According to PET-OMAD-S (machine-learned potential), trigonal As2Ga3InSb2 (No. 156) has a cell volume (8 atoms) of 215.8 Å³. According to DFT (r2SCAN), orthorhombic NbRh3Ta2 (No. 51) has a cell volume (Z = 2) of 187.7 Å³. At the MACE-MPA-0 (machine-learned potential) level, monoclinic HfLu4O4Se4 (No. 12) shows a cell volume of 489.3 Å³ and a number of formula units Z of 2. At the PET-OMAD-S (machine-learned potential) level, cubic Be2Ge (No. 225) shows a cell volume (Z = 4) of 152.7 Å³. At the rev-vdW-DF2 level, trigonal Ge2In2O5 (No. 164) shows a cell volume of 122.8 Å³, a number of formula units Z of 1 and a volume per atom of 13.64 Å³. At the DFT (r2SCAN) level, tetragonal Cl4K2O2Os (No. 139) shows a cell volume (18 atoms) of 426.2 Å³ and a volume per atom of 23.68 Å³. At the DFT-PBEsol level, rhombohedral Al6Ni (No. 166) shows a cell volume (hexagonal axes, Z = 3) of 315.9 Å³. At the DFT (r2SCAN) level, rhombohedral CrNb3 (No. 166) shows a cell volume (hexagonal axes, 12 atoms) of 202.0 Å³. According to DFT (r2SCAN), Hg4SF6 (Fd-3m) has a cell volume of 1483 Å³ and a number of atoms in the cell of 88. According to DFT (LDA), hexagonal B2NP (No. 187) has a cell volume (Z = 1) of 51.78 Å³ and a volume per atom of 12.95 Å³. At the DFT-PBE level, titanium(IV) oxide(B) (No. 12) shows a cell volume of 292.3 Å³ and a number of formula units Z of 8. At the DFT-PBEsol level, rhombohedral Ag3Ni3Sn2 (No. 160) shows a cell volume (hexagonal axes, 24 atoms) of 368.1 Å³ and a volume per atom of 15.34 Å³.